DFT results

r2SCAN+D4 predicts that In2Se5 in #19 has a magnetic moment of 0.00 μB/formula unit. r2SCAN+U predicts that VPO4Cl in #15 has a total magnetic moment of 0.00 μB/formula unit. vdW-DF3-opt2 predicts that Ta2Se3S3 in #6 has a total spin moment of 0.00 μB/formula unit. HSE gives SrAs2O6 in P-31m a total spin moment of 0.00 μB/formula unit. r²SCAN predicts that LiKGeAs2 in #119 has a net magnetic moment of 0.00 μB/formula unit. r2SCAN+U predicts that Cu8Sr15BaO24 in #5 has a magnetic moment per formula unit of 0.00 μB. r2SCAN+rVV10 gives Sn2AgCoSc2 in #156 a magnetic moment of 0.00 μB/formula unit. r2SCAN+D4 predicts that BiYO2Cl2 in #11 has a total spin moment of 0.00 μB per formula unit. r2SCAN+U gives NiMgO2 in #141 a total magnetic moment of 0.00 μB per formula unit. r²SCAN gives MoTi4Sb in #164 a total magnetic moment of 0.00 μB per formula unit. HSE gives Cu3AlS3 in P-31m a total spin moment of 0.00 μB/formula unit. HSE predicts that AlCoMn in #129 (remark: another spin order may be lower) has a net moment per formula unit of 5.68 μB.